crystal, space group, case, method, remark, result
cesium hexafluoroaurate(V), "R-3, no. 148", -, r2SCAN+rVV10, -, energy of formation -1.75 eV per atom
MnCl3, Cc, -, r2SCAN+U, -, density 2.78 g/cm³; energy above competing phases 41 meV/atom
RuCuAl2, "P4/mmm, no. 123", -, DFT-PBEsol, -, resistivity at 300 K 9.4 μΩ cm
KLaHf2S6, "Cm, no. 8", -, DFT (r2SCAN), -, calculated least direct gap 2.68 eV
LaSn2Pb, "P4/mmm, no. 123", -, DFT (LDA), -, volume 26.6 Å³ per atom
half-Heusler TiPdGe, -, at 20 GPa, GW (G0W0 from PBE), -, calculated smallest direct gap 2.165 eV
CsLi(N3)2, "I-42d, no. 122", -, DFT (r2SCAN), -, net moment 0.00 μB per atom
dithallium carbonate, "C2/m, no. 12", -, hybrid DFT (HSE06), without LO-TO splitting, top optical phonon 1482 cm⁻¹